DFT results

S₃VY [Pnma, #62] by r2SCAN meta-GGA (remark: may be too low, without LO-TO splitting) -> phonon cutoff frequency 345 cm⁻¹
BaF₈In₂ [C2/m, #12] by r2SCAN meta-GGA -> phonon cutoff frequency 498 cm⁻¹, highest longitudinal-optic mode frequency at the Brillouin zone centre 487 cm⁻¹, ⟨ω_ph⟩ 254 cm⁻¹, Debye temperature Θ_D based on the mean phonon frequency ⟨ω⟩ 488 K, maximum phonon gap width Δω_max 0 cm⁻¹, vibrational energy at 0 K 47.3 meV per atom
B₄Ir₃Sc [P6₃/m, #176] by r2SCAN meta-GGA -> phonon cutoff frequency 1012 cm⁻¹, ⟨ω_ph⟩ 348 cm⁻¹, Debye temperature Θ_D based on the mean phonon frequency ⟨ω⟩ 667 K, maximum phonon gap width Δω_max 0 cm⁻¹, vibrational energy at 0 K 64.7 meV per atom, specific heat capacity at constant volume c_V (T = 298 K) 0.231 J/(g K)
Ag₂La₂O₂SeTe [P4mm, #99] by r2SCAN meta-GGA -> phonon cutoff frequency 511 cm⁻¹, highest longitudinal-optic mode frequency at the Brillouin zone centre 510 cm⁻¹, ⟨ω_ph⟩ 166 cm⁻¹, Debye temperature Θ_D based on the mean phonon frequency ⟨ω⟩ 318 K, maximum phonon gap width Δω_max 47 cm⁻¹, vibrational energy at 0 K 30.9 meV per atom
Nb₃O₂₄P₆Te [R3, #146] by r2SCAN meta-GGA (remark: has imaginary modes; may be too low, without LO-TO splitting) -> phonon cutoff frequency 1202 cm⁻¹
FeH₈Mg₂Sr [P3̄m1, #164] by r2SCAN meta-GGA -> phonon cutoff frequency 1916 cm⁻¹, ⟨ω_ph⟩ 796 cm⁻¹, Debye temperature Θ_D based on the mean phonon frequency ⟨ω⟩ 1526 K, maximum phonon gap width Δω_max 530 cm⁻¹, vibrational energy at 0 K 148.0 meV per atom, specific heat capacity at constant volume c_V (T = 298 K) 0.694 J/(g K)
Ca₂La₃O₁₄Sb₃ [R3̄m, #166] by r2SCAN meta-GGA -> phonon cutoff frequency 754 cm⁻¹, ⟨ω_ph⟩ 338 cm⁻¹, Debye temperature Θ_D based on the mean phonon frequency ⟨ω⟩ 649 K, maximum phonon gap width Δω_max 27 cm⁻¹, vibrational energy at 0 K 62.9 meV per atom, specific heat capacity at constant volume c_V (T = 298 K) 0.396 J/(g K)
CrN₃Sr₃ [P6₃/m, #176] by r2SCAN meta-GGA (remark: may be too low, without LO-TO splitting) -> phonon cutoff frequency 851 cm⁻¹
AgRhS₂ [P2₁/m, #11] by r2SCAN meta-GGA -> phonon cutoff frequency 410 cm⁻¹, ⟨ω_ph⟩ 228 cm⁻¹, Debye temperature Θ_D based on the mean phonon frequency ⟨ω⟩ 438 K, maximum phonon gap width Δω_max 34 cm⁻¹, vibrational energy at 0 K 42.5 meV per atom, specific heat capacity at constant volume c_V (T = 298 K) 0.321 J/(g K)
O₃W [P2₁/c, #14] by r2SCAN meta-GGA -> phonon cutoff frequency 1072 cm⁻¹, ⟨ω_ph⟩ 405 cm⁻¹, Debye temperature Θ_D based on the mean phonon frequency ⟨ω⟩ 776 K, maximum phonon gap width Δω_max 144 cm⁻¹, vibrational energy at 0 K 75.3 meV per atom, specific heat capacity at constant volume c_V (T = 298 K) 0.312 J/(g K) [experiment: O3W (phase not stated): Debye temperature 380 K (1 to 55 K, calorimetric, heat capacity)]
Ca3La2Ir3O14 [C2/m] by r2SCAN meta-GGA (remark: has imaginary modes; may be too low, without LO-TO splitting) -> phonon cutoff frequency 746 cm⁻¹
HgMg₃S₄ [Pmn2₁, #31] by r2SCAN meta-GGA -> phonon cutoff frequency 413 cm⁻¹, highest longitudinal-optic mode frequency at the Brillouin zone centre 413 cm⁻¹, ⟨ω_ph⟩ 222 cm⁻¹, Debye temperature Θ_D based on the mean phonon frequency ⟨ω⟩ 427 K, maximum phonon gap width Δω_max 18 cm⁻¹, vibrational energy at 0 K 41.4 meV per atom
Br₃Fe [R3̄, #148] by r2SCAN+U+rVV10 -> phonon cutoff frequency 269 cm⁻¹, highest longitudinal-optic mode frequency at the Brillouin zone centre 265 cm⁻¹, ⟨ω_ph⟩ 129 cm⁻¹, Debye temperature Θ_D based on the mean phonon frequency ⟨ω⟩ 248 K, maximum phonon gap width Δω_max 18 cm⁻¹, vibrational energy at 0 K 24.0 meV per atom
K6MnTe4 [P63mc] by r2SCAN+rVV10 -> phonon cutoff frequency 189 cm⁻¹, highest longitudinal-optic mode frequency at the Brillouin zone centre 188 cm⁻¹, ⟨ω_ph⟩ 99 cm⁻¹, Debye temperature Θ_D based on the mean phonon frequency ⟨ω⟩ 189 K, maximum phonon gap width Δω_max 9 cm⁻¹, vibrational energy at 0 K 18.4 meV per atom
beta-BeLi₂O₄Si by r2SCAN meta-GGA -> phonon cutoff frequency 1068 cm⁻¹, highest longitudinal-optic mode frequency at the Brillouin zone centre 1068 cm⁻¹, ⟨ω_ph⟩ 528 cm⁻¹, Debye temperature Θ_D based on the mean phonon frequency ⟨ω⟩ 1012 K, maximum phonon gap width Δω_max 70 cm⁻¹, vibrational energy at 0 K 98.1 meV per atom
In₇Pt₃ [Im3̄m, #229] by r2SCAN meta-GGA -> phonon cutoff frequency 197 cm⁻¹, ⟨ω_ph⟩ 107 cm⁻¹, Debye temperature Θ_D based on the mean phonon frequency ⟨ω⟩ 205 K, maximum phonon gap width Δω_max 0 cm⁻¹, vibrational energy at 0 K 19.9 meV per atom, specific heat capacity at constant volume c_V (T = 298 K) 0.175 J/(g K)
BaCrCuTe₃ [P2₁/m, #11] by r2SCAN+rVV10 (remark: may be too low, without LO-TO splitting) -> phonon cutoff frequency 228 cm⁻¹
MgHg3Se4 [I-42m] by r2SCAN+rVV10 (remark: may be too low, without LO-TO splitting) -> phonon cutoff frequency 293 cm⁻¹
CrSe₄Te₂W₂ [Pc, #7] by r2SCAN+rVV10 (remark: may be too low, without LO-TO splitting) -> phonon cutoff frequency 303 cm⁻¹
Lu₁₅O₂₄Sc [C2, #5] by r2SCAN meta-GGA -> phonon cutoff frequency 632 cm⁻¹, highest longitudinal-optic mode frequency at the Brillouin zone centre 630 cm⁻¹, ⟨ω_ph⟩ 316 cm⁻¹, Debye temperature Θ_D based on the mean phonon frequency ⟨ω⟩ 607 K, maximum phonon gap width Δω_max 47 cm⁻¹, vibrational energy at 0 K 58.8 meV per atom
HNaO₇P₂Zn [P1̄, #2] by r2SCAN meta-GGA -> phonon cutoff frequency 2330 cm⁻¹, highest longitudinal-optic mode frequency at the Brillouin zone centre 2330 cm⁻¹, ⟨ω_ph⟩ 559 cm⁻¹, Debye temperature Θ_D based on the mean phonon frequency ⟨ω⟩ 1073 K, maximum phonon gap width Δω_max 769 cm⁻¹, vibrational energy at 0 K 104.0 meV per atom
HoP5 [P21/m] by r2SCAN meta-GGA -> phonon cutoff frequency 508 cm⁻¹, ⟨ω_ph⟩ 271 cm⁻¹, Debye temperature Θ_D based on the mean phonon frequency ⟨ω⟩ 520 K, maximum phonon gap width Δω_max 88 cm⁻¹, vibrational energy at 0 K 50.4 meV per atom, specific heat capacity at constant volume c_V (T = 298 K) 0.396 J/(g K)
As2S5 [Fdd2] by r2SCAN+rVV10 -> phonon cutoff frequency 507 cm⁻¹
Br₆CeFr₂Li [Fm3̄m, #225] by r2SCAN+U -> phonon cutoff frequency 223 cm⁻¹, highest longitudinal-optic mode frequency at the Brillouin zone centre 216 cm⁻¹, ⟨ω_ph⟩ 84 cm⁻¹, Debye temperature Θ_D based on the mean phonon frequency ⟨ω⟩ 162 K, maximum phonon gap width Δω_max 40 cm⁻¹, vibrational energy at 0 K 15.7 meV per atom